Computed values

Calculations on monoclinic C8H14CuN4O6 (#4) with HSE yield a calculated least direct gap of 4.71 eV.
Calculations on tetragonal indium nitride (InN) (#136) with evGW@r²SCAN yield a median energy of the optical transitions of 4.073 eV.
Calculations on monoclinic GdTa3O9 (#12) with r²SCAN yield a Neel temperature of 0.62 K, a mean field temperature of 2.0 K, a Curie Weiss temperature of -2.1 K, a magnon bandwidth of 0.15 meV, a fastest magnon speed of 0.084 km/s and a slowest magnon speed of 0.02 km/s.
With r²SCAN+rVV10, we obtain for InGeTe (R-3m) a permittivity at 633 nm (ε1) of 16 and a permittivity at 633 nm (ε2) of 3.9.
With r²SCAN, we obtain for the 237Np Mössbauer spectrum of RbNpTiO5 (C2/c) an isomer shift against NpAl2 (Np) of -37 mm/s.
Calculations on triclinic CrV(PO4)2F2 (#2) with r²SCAN+U yield an electron mass (at 6° from a) of 3.3 m_e, an electron mass (at 25° from the normal to the ac plane) of 6.4 m_e and an electron mass (at 10° from [01−1]) of 11 m_e.
With r²SCAN, we obtain for Nb3V2W4 (P-3m1) an interband ε2 (0.5 eV) of 92, an interband ε2 (0.75 eV) of 46, an interband ε2 (1 eV) of 31, an interband ε2 (1.25 eV) of 25, an interband ε2 (1.5 eV) of 26 and an interband ε2 (2 eV) of 26.
Calculations on orthorhombic ZrSnO4 (#65) (temperature: 300) with Boltzmann equation in r²SCAN yield a mean lattice thermal conductivity in r2SCAN at 300 K of 29.5 W/(m K), a lattice thermal conductivity in its worst direction at 300 K by the Boltzmann equation in r2SCAN of 23.69 W/(m K), a ratio of the best direction's lattice thermal conductivity to the worst's at 300 K by the Boltzmann equation in r2SCAN of 1.66, a mean width of the phonons, as a share of their frequency, at 300 K by the Boltzmann equation in r2SCAN of 1.30 % and a share of the lattice thermal conductivity that is tunnelling between modes at 300 K by the Boltzmann equation in r2SCAN of 1.00 %.
With r²SCAN, we obtain for Rh_{Co} (next to 12 Co) in cubic Co7Al (#225) (1 out of 28) a density of states within about 0.4 eV of the Fermi level of 0.708 states/eV per atom, a spin polarisation near the Fermi level of -53.03 %, a net spin moment of the cell of 44.88 μB and a largest spin moment on one atom of 1.813 μB.
With HSE, we obtain for tetragonal BeAg2SnS4 (#121) a calculated smallest direct gap of 1.492 eV.
Calculations on tetragonal Ga2SiTe (#122) with r²SCAN+rVV10 yield a shear modulus of 35.8 GPa, a Young's modulus of 89.4 GPa, a Poisson ratio of 0.25, a density of 4.81 g/cm³, a hydrostatic bulk modulus of 59.4 GPa and a universal anisotropy index of 0.39.
With r²SCAN, we obtain for tetragonal Fe2NiPt (#123) a formation energy of -0.25 eV per atom.